PBEsol+DMFT at 600 K with no U on the anions and a fixed double counting run on MnN (manganese nitride) [F4̄3m], double counting: fixed, bands: pbesol, kelvin: 600 finished: proportion of states on the magnetic ions at the poorer edge of the DMFT band gap, defined as 0 if the gap is absent or set by a broad band = 0.00 %
r2SCAN+rVV10 run on BaSr₂LaSe₄ (barium strontium lanthanum selenide) [P2/m] finished: product of resistivity and electron mean free path along the least favourable axis = 39.2 ×10⁻¹⁶ Ω m²